| Crystal | Space group | Theory | Remark | Result |
|---|---|---|---|---|
| Ge1 K2 O4 Zn1 | I$\bar{4}$ | BLYP+U | - | unit cell volume (16 atoms) 262.2 Å³ |
| O6 Ru1 Sr2 Ti1 | P4/mmm | DFT-PBEsol | doubtful | unit cell volume (Z = 1) 118.3 Å³ |